Formula; Symmetry; Method; Remark; Result
Ti6CuRhPt4; Cmmm, #65; PBEsol; doubtful: it relaxed to a cell whose proportions differ from the given one's by over 8%; "cell volume V 352.4 Å³; number of formula units Z 2"
La5YO9; R3; PBEsol; -; "volume of the conventional unit cell (hexagonal axes) 697.0 Å³; number of formula units Z 3; volume per atom 15.49 Å³"
BiSb3Te3; R3m, #160; r²SCAN+rVV10; -; "volume of the conventional unit cell (hexagonal axes) 690.7 Å³; number of formula units Z 3"
Na2Tl3PuO6; C2/m, #12; r²SCAN+U; -; unit cell volume (Z = 2) 397.0 Å³
Ca2LaGaS5; Cmc2_1, #36; r2SCAN; -; "unit-cell volume 820.1 Å³; number of formula units Z 4"
Sn6SSeTe4; P3m1; rVV10; -; conventional cell volume (12 atoms) 379.5 Å³
Cd2HgTe3; I-4m2, #119; PBEsol; -; "conventional cell volume 409.1 Å³; number of formula units Z 2"
NaCu3Zn2Sn2Se8; P-4, #81; r²SCAN+rVV10; -; cell volume (16 atoms) 383.8 Å³
In4Al2P3Sb3; P3m1, #156; PBEsol; -; unit cell volume (12 atoms) 336.7 Å³
Na2BaVSe4; P-42_1c, #114; r2SCAN; -; "volume of the conventional unit cell 426.4 Å³; number of atoms in the cell 16; volume per atom 26.65 Å³"
CaCu5-type LaCo5; P6/mmm, #191; SevenNet-0 (machine-learned potential); -; cell volume V (6 atoms) 87.17 Å³
orthorhombic strontium difluoride; -; PET-OMAD-S (machine-learned potential); -; "volume of the conventional unit cell 173.7 Å³; number of atoms in the cell 12"